formula  space group  functional  result
FeTh2S5  C2/c  r2SCAN  band center ε_3p − E_VBM of occupied S states -3.06 eV
tetragonal Ag₂HgSiTe₄  I-42m  r2SCAN+rVV10  band center ε_5s − E_VBM of occupied Te states -11.45 eV; Te 5p electron count per atom (filled states) 4.6; band center ε_5p − E_VBM of occupied Te states -2.82 eV
KBi2CuS4  Cmc21  r2SCAN  band center ε_3d − E_VBM of occupied Cu states -1.60 eV; S 3p electron count per atom (filled states) 4.8; band center ε_3p − E_VBM of occupied S states -2.94 eV
trigonal Cl₆CuNaSn  P-31c  r2SCAN+rVV10  band center ε_3p − E_VBM of occupied Cl states -4.13 eV